Simulation summary

compound & space group & case & theory & result \\
\hline
La3Si2 & P4/mbm & La migration by the interstitial mechanism, path: the easiest that leads in all three directions & r2SCAN on a learned potential's paths & migration barrier E$_{m}$ for 3D percolation 0.46 eV \\
cubic silicon diarsenide(110) & - & As-terminated, with Si$_{2}$As$_{2}$ beneath & DFT-r2SCAN & tensile surface stress τ averaged over in-plane directions 0.6 N/m \\
Mg2CoCr3S8 & R-3m & - & DFT-r2SCAN & antiferromagnetic ordering temperature 79 K; T$_{ord}$ (mean field) 145 K; Weiss temperature θ$_{W}$ 114 K; spin-wave bandwidth 43 meV; fastest spin-wave speed 2.4 km/s \\
Fe$_{3}$CoPtNi$_{5}$ & Pm & - & DFT-PBEsol & a-axis length 6.127 Å; unit-cell edge length b 2.532 Å; cell length c 7.536 Å; calculated density 10.57 g/cc; average nearest-neighbor distance ⟨d$_{NN}$⟩ 2.449 Å; angle between the a and c axes of the conventional cell 106.1 deg \\